Computed values

[GGA-PBEsol] Zr2TiVN4 in P3m1: unit cell volume = 82.52 Å³, number of formula units Z = 1, volume per atom = 10.31 Å³
[GGA-PBEsol] TaCrSiC3 in P3m1: unit cell volume = 69.32 Å³, number of formula units Z = 1, volume per atom = 11.55 Å³
[OFR2] Zn2Cd2SeS3 in P1: unit cell volume = 175.3 Å³, number of formula units Z = 1
[r²SCAN] GaHg2AgSe4 in Ama2: unit cell volume (32 atoms) = 871.0 Å³, volume per atom = 27.22 Å³
[r²SCAN] MoHfN in P4/nmm: unit cell volume = 78.84 Å³, number of atoms in the cell = 6
[HSE] YSeS in P1: unit cell volume = 147.9 Å³, number of atoms in the cell = 6
[r²SCAN+rVV10] AlCuTe2 in P2_1/c: unit cell volume (16 atoms) = 400.6 Å³
[PBE+D3(BJ)] LiNb2O5 in Pmmn: unit cell volume = 196.4 Å³, number of atoms in the cell = 16
[r²SCAN+SOC] Cu9Au2Ga in P-3m1: unit cell volume = 153.0 Å³, number of atoms in the cell = 12
[r²SCAN] InAu3Ge in P2_1/m: unit cell volume (Z = 2) = 203.4 Å³
[r²SCAN+SOC] Zn2WTi3 in P4/mmm: unit cell volume = 93.73 Å³, number of atoms in the cell = 6, volume per atom = 15.62 Å³
[HSE] Pb4Rh4Ti3HfLi4 in P-43m: unit cell volume = 257.1 Å³, number of formula units Z = 1
[HSE] ZrO2 in P-43m: unit cell volume = 132.2 Å³, number of atoms in the cell = 12, volume per atom = 11.02 Å³
[r²SCAN] Ru2CaC2 in I4/mmm: unit cell volume (Z = 2) = 142.4 Å³
[HSE] liberite (BeLi2SiO4): unit cell volume = 140.6 Å³, number of atoms in the cell = 16
[r²SCAN+U] Y2MnO8As in I-4m2: unit cell volume = 314.2 Å³, number of formula units Z = 2
[rSCAN] IrNbTaHf in F-43m: unit cell volume (Z = 4) = 276.4 Å³
[r²SCAN] double perovskite IrLa2NaO6: unit cell volume = 267.6 Å³, number of atoms in the cell = 20
[GGA-PBEsol] SrSiN2 in Cmce: unit cell volume = 433.7 Å³, number of formula units Z = 8
[GGA-PBE] hexagonal close-packed Ba: unit cell volume (2 atoms) = 128.3 Å³, volume per atom = 64.15 Å³
[r²SCAN+U+rVV10] Cu3O2AsF6 in C2/m: unit cell volume = 315.8 Å³, number of atoms in the cell = 24, volume per atom = 13.16 Å³
[PET-OMAD-S (machine-learned potential)] β-brass (CuZn) in Pm-3m: unit cell volume = 24.62 Å³, number of atoms in the cell = 2
[rev-vdW-DF2] Zr3S4SeTe in P3m1: unit cell volume (9 atoms) = 215.5 Å³
[PET-OMat-S (machine-learned potential)] Ba2Zr2Se3Te3 in Amm2: unit cell volume = 650.8 Å³, number of formula units Z = 2, volume per atom = 32.54 Å³